DFT results

When Al8AsPSb6 in Amm2 is calculated with PET-OMAD-S+D3(BJ) (machine-learned potential), the cell volume V is 838.0 Å³ and the number of atoms in the cell is 32.
We ran MACE-MPA-0 (machine-learned potential) on Ta11Cr in Cmmm and found that its volume of the conventional unit cell (24 atoms) is 423.2 Å³.
We ran r2SCAN+rVV10 on Nb8Fe in R-3 and found that its unit cell volume (hexagonal axes) is 462.5 Å³ and its number of formula units Z is 3.
We ran r²SCAN on Sr3P4 in Fdd2 and found that its unit cell volume is 1463 Å³ and its number of atoms in the cell is 56.
When Cd5HgS6 in P3m1 is calculated with PBEsol, the volume of the unit cell (Z = 1) is 297.8 Å³.
We ran HSE06 on IrP3O9 in Cc and found that its unit cell volume is 1917 Å³ and its number of formula units Z is 12.
When BaGa3Al4 in P4/mmm is calculated with HSE12, the volume of the unit cell is 168.6 Å³ and the number of atoms in the cell is 8.
When Ba3(BO3)2 in C2/c is calculated with PBEsol, the cell volume (Z = 4) is 699.2 Å³.
When Ir3ZnAl2 in P4/mmm is calculated with r²SCAN, the unit cell volume (6 atoms) is 80.52 Å³.
We ran r²SCAN on LaPtSb in P6_3mc and found that its conventional cell volume (Z = 2) is 153.0 Å³ and its volume per atom is 25.50 Å³.
When PbAc3Te2 in Immm is calculated with r2SCAN+rVV10, the unit cell volume is 463.1 Å³ and the number of formula units Z is 2.
We ran SevenNet-l3i5 (machine-learned potential) on Ni5CuP in P4/mmm and found that its cell volume is 79.77 Å³ and its number of formula units Z is 1.